| Formula | Space group | Theory | Remark | Asymptotic Curie temperature [K] |
|---|---|---|---|---|
| Ag2FeGeS4 | I-4, no. 82 | DFT (r2SCAN) | - | -47 |
| Mn(H2PO4)2·2H2O | P21/c | r2SCAN+U+rVV10 | - | -5.8 |
| Ni3Ti3Te2O16 | Cm, no. 8 | r2SCAN+U | - | 22 |
| CaZnNiF6 | P42nm | r2SCAN+U | - | -1.8 |
| AgOs(PO4)2 | C2/m, no. 12 | DFT (r2SCAN) | - | -302 |
| OsICl6 | C2/m | r2SCAN+rVV10 | - | -59 |
| BiFe(BO3)2 | R-3, no. 148 | r2SCAN+U | - | -49 |
| Ca2Ag2IrO6 | C2/m, no. 12 | DFT (r2SCAN) | - | -59 |
| Ti6CrBi2 | P-62m, no. 189 | DFT (r2SCAN) | With all its spins parallel, the crystal lies 56 meV per spin above this order in r2SCAN, which is far more than in the model. So its spins don't follow the model, and none of these values can be relied on | 108 |
| MnP2O6 | C2/c, no. 15 | r2SCAN+U | - | -8.5 |
| YCrF6 | C2/m, no. 12 | r2SCAN+U+rVV10 | - | -0.82 |
| Ba3IrO6 | Fm-3m, no. 225 | DFT (r2SCAN) | - | -250 |
| Tl2HgMnCl6 | C2/m, no. 12 | r2SCAN+U+rVV10 | - | -89 |
| Ca5CoO6 | C2/m, no. 12 | r2SCAN+U | - | -0.54 |
| Ca2MgIr2 | Immm | DFT (r2SCAN) | - | 168 |